- ThAs in Fm-3m: PET-MAD, quasi-harmonic to first order, at constant pressure, on a structure that the potential relaxed and DFT didn't heat capacity at constant pressure at 300 K by a learned potential 48.8 J/(mol K)
- PrOs2B2 in #70: PET-OMat, quasi-harmonic to first order, at constant pressure (on a structure that the potential relaxed and DFT didn't) heat capacity at constant pressure at 300 K by a learned potential 102.5 J/(mol K)
- HoPdPt4 in #216: a learned potential, quasi-harmonic to first order, at constant pressure, on a structure that the potential relaxed and DFT didn't heat capacity at constant pressure at 300 K by a learned potential 148.2 J/(mol K)
- Ni3Ga4 in Cmmm: a learned potential, quasi-harmonic to first order, at constant pressure, on a structure that the potential relaxed and DFT didn't heat capacity at constant pressure at 300 K by a learned potential 169.4 J/(mol K)
- NaCuSe in P63/mmc: a learned potential, quasi-harmonic to first order, at constant pressure, on a structure that the potential relaxed and DFT didn't heat capacity at constant pressure at 300 K by a learned potential 73.8 J/(mol K)
- LaRuPO in #129: PET-MAD, quasi-harmonic to first order, at constant pressure (on a structure that the potential relaxed and DFT didn't) heat capacity at constant pressure at 300 K by a learned potential 88.4 J/(mol K)
- holmium niobate (HoNbO4) in #15: a learned potential, quasi-harmonic to first order, at constant pressure, on a structure that the potential relaxed and DFT didn't heat capacity at constant pressure at 300 K by a learned potential 114.6 J/(mol K)
- tricopper antimonide (Cu3Sb) in #194: a learned potential, quasi-harmonic to first order, at constant pressure, on a structure that the potential relaxed and DFT didn't heat capacity at constant pressure at 300 K by a learned potential 100.8 J/(mol K); vs measured: Cu3Sb (phase not stated): heat capacity 100 J/(mol K) (290 to 373 K, mean over 17-100 C)
- NaCuTe in #187: a learned potential, quasi-harmonic to first order, at constant pressure, on a structure that the potential relaxed and DFT didn't heat capacity at constant pressure at 300 K by a learned potential 74.4 J/(mol K)
- NiPtAl3 in #164: a learned potential, quasi-harmonic to first order, at constant pressure, on a structure that the potential relaxed and DFT didn't heat capacity at constant pressure at 300 K by a learned potential 113.0 J/(mol K)
- half-Heusler HfCoSb: PET-OMAD, quasi-harmonic to first order, at constant pressure (on a structure that the potential relaxed and DFT didn't) heat capacity at constant pressure at 300 K by a learned potential 71.4 J/(mol K)
- Sr3HfBi5 in #193: a learned potential, quasi-harmonic to first order, at constant pressure, on a structure that the potential relaxed and DFT didn't heat capacity at constant pressure at 300 K by a learned potential 228.6 J/(mol K)
- La3NbSb5 in #193: a learned potential, quasi-harmonic to first order, at constant pressure, on a structure that the potential relaxed and DFT didn't heat capacity at constant pressure at 300 K by a learned potential 225.0 J/(mol K)
- LaBC5 in #20: PET-OMat, quasi-harmonic to first order, at constant pressure (on a structure that the potential relaxed and DFT didn't) heat capacity at constant pressure at 300 K by a learned potential 86.1 J/(mol K)
- CaHgGe in #189: PET-OMAD, quasi-harmonic to first order, at constant pressure (on a structure that the potential relaxed and DFT didn't) heat capacity at constant pressure at 300 K by a learned potential 75.0 J/(mol K)
- Cs6GaBi3 in P21/m: PET-OMAD, quasi-harmonic to first order, at constant pressure, on a structure that the potential relaxed and DFT didn't heat capacity at constant pressure at 300 K by a learned potential 263 J/(mol K)